At the vdW-DF-cx level, CrIr2Zn (P4/mmm) shows a D(E) averaged from about 0.2 eV below to about 0.2 eV above E_F of 0.669 states/eV per atom and an average band velocity magnitude at E_F of 4.957 10⁵ m/s.

At the WC level, tetragonal Nb3W2Al intermetallic (P4/mmm) (at the lattice parameters of V3W2Al) shows a D(E) averaged from about 0.2 eV below to about 0.2 eV above E_F of 0.577 states/eV per atom.

At the LDA level, tetragonal Sc3Au2Cu intermetallic (P4/mmm) shows a D(E) averaged from about 0.2 eV below to about 0.2 eV above E_F of 0.779 states/eV per atom.

At the MS1 level, tetragonal CrCoCuSn intermetallic (P4/nmm) shows a D(E) averaged from about 0.2 eV below to about 0.2 eV above E_F of 0.568 states/eV per atom, an electron spin polarization in an energy window around E_F of 38.68 % and a highest spin moment of any atom of 3.125 Bohr magnetons.

According to PBEsol, tetragonal K3O4Cl (I4/mmm) has a D(E) averaged from about 0.2 eV below to about 0.2 eV above E_F of 1.452 states/eV per atom, an arithmetic mean of the Voigt and Reuss shear moduli of 9.20 GPa, a VRH-averaged elastic modulus E of 24.25 GPa, a C11 of 35.06 GPa, a C12 of 21.98 GPa and a C13 of 6.68 GPa.

According to r2SCAN, rhombohedral Co2AgSb4 (cobalt silver antimonide) (R-3m) has a D(E) averaged from about 0.2 eV below to about 0.2 eV above E_F of 0.407 states/eV per atom, an arithmetic mean of the Voigt and Reuss shear moduli of 32.05 GPa, a VRH-averaged elastic modulus E of 86.49 GPa, a C11 of 146.7 GPa, a C12 of 83.38 GPa and a C13 of 69.03 GPa.

According to r2SCAN-L, cubic ScIrCo4 intermetallic (F-43m) has a D(E) averaged from about 0.2 eV below to about 0.2 eV above E_F of 0.946 states/eV per atom, an electron spin polarization in an energy window around E_F of -67.33 % and a highest spin moment of any atom of 1.688 Bohr magnetons.

At the WC level, Cu3Sb (P63/mmc) shows a D(E) averaged from about 0.2 eV below to about 0.2 eV above E_F of 0.273 states/eV per atom.

At the PBEsol level, tetragonal CrMoN2 (chromium molybdenum nitride) (P4/mmm) (at 3 GPa) shows a D(E) averaged from about 0.2 eV below to about 0.2 eV above E_F of 0.734 states/eV per atom, an average band velocity magnitude at E_F of 3.835 10⁵ m/s, an electron spin polarization in an energy window around E_F of 7.76 % and a highest spin moment of any atom of 2.234 Bohr magnetons.

According to HSE06, the (101) surface of tetragonal Sc5Ag4Zn intermetallic (P4/mmm) (9.9 Å thick layer) has a D(E) averaged from about 0.2 eV below to about 0.2 eV above E_F of 0.597 states/eV per atom.

At the HSEsol level, cubic SrCaCdGa intermetallic (F-43m) shows a D(E) averaged from about 0.2 eV below to about 0.2 eV above E_F of 0.488 states/eV per atom, an average band velocity magnitude at E_F of 7.815 10⁵ m/s, an arithmetic mean of the Voigt and Reuss shear moduli of 21.08 GPa, a VRH-averaged elastic modulus E of 52.60 GPa, a C11 of 49.18 GPa and a C12 of 27.56 GPa.

At the rev-vdW-DF2 level, Tl2RhF6 (Fm-3m) shows a D(E) averaged from about 0.2 eV below to about 0.2 eV above E_F of 0.774 states/eV per atom, an electron spin polarization in an energy window around E_F of -85.36 % and a highest spin moment of any atom of 0.589 Bohr magnetons.

According to SCAN, tetragonal WPd2Pt intermetallic (I4/mmm) has a D(E) averaged from about 0.2 eV below to about 0.2 eV above E_F of 0.465 states/eV per atom and an average band velocity magnitude at E_F of 5.680 10⁵ m/s.

At the r2SCAN+SOC level, hexagonal Y3RuPb3Ge2 (yttrium ruthenium lead germanide) (P-62m) (at the lattice parameters of Y3RuGa3Ge2) (remark: doubtful) shows a D(E) averaged from about 0.2 eV below to about 0.2 eV above E_F of 0.407 states/eV per atom.

According to mBEEF, orthorhombic SnSi2 (tin silicide) (Imma) (at 0.5 GPa) has a D(E) averaged from about 0.2 eV below to about 0.2 eV above E_F of 0.061 states/eV per atom.

At the HSE06 level, tetragonal Ba4SbAs (P4/mmm) shows a D(E) averaged from about 0.2 eV below to about 0.2 eV above E_F of 0.466 states/eV per atom, an arithmetic mean of the Voigt and Reuss shear moduli of 11.91 GPa, a VRH-averaged elastic modulus E of 31.08 GPa, a C11 of 41.65 GPa, a C12 of 24.14 GPa and a C13 of 13.89 GPa.

At the HSE06 level, trigonal TiW2RuN4 (titanium tungsten ruthenium nitride) (P-3m1) shows a D(E) averaged from about 0.2 eV below to about 0.2 eV above E_F of 0.488 states/eV per atom.

At the PBEsol level, cubic TaZrMo4 intermetallic (F-43m) (at the lattice parameters of HfZrMo4) shows a D(E) averaged from about 0.2 eV below to about 0.2 eV above E_F of 0.665 states/eV per atom.

At the mBEEF level, the (100) surface of TaRh2Ni (I4/mmm) (3.9 Å film) shows a D(E) averaged from about 0.2 eV below to about 0.2 eV above E_F of 0.805 states/eV per atom.

At the r2SCAN level, cubic Zr3TaC (zirconium tantalum carbide) (Pm-3m) shows a D(E) averaged from about 0.2 eV below to about 0.2 eV above E_F of 0.905 states/eV per atom.

According to HISS, monoclinic Zr5W intermetallic (C2/m) has a D(E) averaged from about 0.2 eV below to about 0.2 eV above E_F of 0.867 states/eV per atom.

According to HSE06, orthorhombic NbZrTi2N4 (niobium zirconium titanium nitride) (Pmm2) (at the lattice parameters of HfZrTi2N4) has a D(E) averaged from about 0.2 eV below to about 0.2 eV above E_F of 0.352 states/eV per atom.

According to HSEsol, Gd3S2F4 (I4/mmm) (-3% uniaxial strain along [001]) has a D(E) averaged from about 0.2 eV below to about 0.2 eV above E_F of 0.185 states/eV per atom, an electron spin polarization in an energy window around E_F of 59.41 %, a highest spin moment of any atom of 7.019 Bohr magnetons, an energy relative to the unstrained structure of 5.852 meV/atom and a σ (uniaxial, tension positive) of -3.971 GPa.

At the BLYP level, a slab cut parallel to the (110) plane of RhPdZnGa intermetallic (slab thickness of about 8 Å) (remark: doubtful) shows a D(E) averaged from about 0.2 eV below to about 0.2 eV above E_F of 0.383 states/eV per atom.